Computed values

| crystal | space group | system | functional | remark | result |
|---|---|---|---|---|---|
| MgVP2O7 | P-1 | - | r2SCAN+U | - | shear modulus G 57.0 GPa; Young's modulus E 140 GPa; Poisson's ratio σ 0.23; calculated density 3.41 g cm⁻³; modulus of hydrostatic compression 79.6 GPa; universal anisotropy factor A_U 1.1 |
| Ca2TeCl2 | P-3m1 | - | WC | - | polycrystalline shear modulus in the Voigt-Reuss-Hill approximation 16.25 GPa; VRH-averaged elastic modulus E 42.78 GPa; elastic stiffness coefficient c11 63.08 GPa; elastic stiffness coefficient c12 29.64 GPa; elastic stiffness coefficient c13 34.58 GPa |
| TiFe12 | I4/mmm | - | r2SCAN + SOC | - | magnetocrystalline anisotropy constant -0.18 MJ/m³; E_MCA -0.014 meV per magnetic atom; spin-only magnetisation 2.13 T |
| Sr6IrZn | C2/m | - | r2SCAN+rVV10 | - | nearest-neighbour bond length d(Sr–Ir) 2.91 angstrom; nearest-neighbour bond length d(Sr–Zn) 3.16 angstrom |
| Ca3Pd7Bi4 | C2/m | - | r2SCAN | - | plasma frequency ω_p 2.91 eV; rms Fermi velocity ⟨v_F²⟩^(1/2) 4.22 ×10⁵ m/s; ρ_0λ product 26.6 ×10⁻¹⁶ Ω m²; minimum plasma frequency 2.48 eV; highest plasma frequency ω_p in any direction 3.46 eV; figure of merit ρλ along the optimal transport axis 19.2 ×10⁻¹⁶ Ω m² |
| NbPtGe | P21/m | - | BEEF-vdW | - | electronic density of states near the Fermi level (within about 0.2 eV) 0.452 states/eV per atom |
| Sr6Se5 | C2/m | - | HSE06 | - | electronic contribution to the dielectric constant 6.46; optical index n 2.54; Δn 0.022; sub-bandgap reflectance 0.190; electronic polarizability 55.8 Å³ per formula unit |
| CrB4 | Immm | - | r2SCAN | has imaginary modes | largest imaginary phonon frequency -158 cm^-1; phonon cutoff frequency 967 cm^-1 |
| Ba2Fe2OSe2F2(100) slab | I4/mmm | 4.1 Å thick | HISS | - | highest spin magnetic moment among all atomic sites 3.471 μ_B |
| Ir3AgCu2 | P3m1 | - | r2SCAN | - | average volume per atom 14.0 Å³ per atom |
| Fr2GeP2 | Ibam | - | HSE06 | - | calculated min. direct gap 2.19 eV; calculated band gap with SOC 1.75 eV; calculated E_g^dir (with SOC) 2.18 eV |
| rock salt praseodymium phosphide | - | - | HSE06 | 4f levels left out | calculated electronic band gap 0.00 eV |
| Cr2AlC(0001) (P63/mmc)/Ba4Ta2O9(0001) (P63/m) | - | - | r2SCAN+rVV10 | - | shortest interatomic distance across the interface 3.49 angstrom; interface dipole barrier 1.30 eV |
| Cr2Se2ClI | Pmm2 | - | HSE12s | - | highest spin magnetic moment among all atomic sites 3.191 μ_B |
| Hf2MnN | Cmcm | - | PBEsol | - | lowest zone-center optical phonon frequency (negative if imaginary) 85.00 cm^-1 |
| beta-gallium oxide | - | complex formed by a substitutional Li impurity at the Ga site and an interstitial Li atom | HSE06 | the host may rearrange around Li_Ga–Li_i(+2); shallow levels aren't counted | highest thermodynamically stable charge state 2 e |
| NaCm(CO3)2 | Pmc21 | - | r2SCAN | - | formation energy -2.22 eV per atom |
| C6H7N3OS | P-1 | - | r2SCAN+rVV10 | - | density of states effective mass for electrons 10 m₀; conduction-band effective DOS at 300 K 7.9e+20 cm^-3; splitting between the lowest and second-lowest conduction bands 0.00 eV; m_h* 2.6 m₀; hole DOS effective mass 4.9 m₀; effective density of states in the valence band at 300 K 2.8e+20 cm^-3 |
| MoSe2 on PtTeS | - | - | r2SCAN+rVV10 with HSE06 band edges | this method failed a lab check: barrier for holes | VBM of the bottom layer relative to the top layer -0.697 eV |
| Se81Sb12Ge7 glass | - | - | r2SCAN+rVV10 | a learned potential made the glass; this method failed its lab check; its conductivities tend to be low | thermal conductivity at 600 K from Allen-Feldman theory 0.134 W/m·K |
| HP2-SiS2 | P21/c | N on S's site, site 4e at 0.41 0.14 0.58 | r2SCAN with HSE06 band edges | - | number of unpaired electrons (q = +1) 0.00; number of unpaired electrons (q = 0) 1; number of unpaired electrons (q = -1) 0.00 |
| A15 Mo3Si | Pm-3n | - | r2SCAN | - | Δ_SC 0.12 meV; London length λ_L 40 nm; ξ 820 nm; Sommerfeld constant γ including the electron-phonon factor (1 + λ) 5.9 mJ/(K² mol of formula units); total density of states at E_F (spin up + spin down) 0.44 per eV per atom; ω_p 5.8 eV |
| CaCuAs2O7 | P21/c | - | r2SCAN | without LO-TO splitting | maximum zone-center phonon frequency (no LO-TO splitting) 938 cm^-1 |
| In8N3As5 | Pmm2 | neutral In antisite on the As site (site 2 of 3), 32-site supercell | HSE06 | - | calculated E_LUMO − E_HOMO 0.000 eV |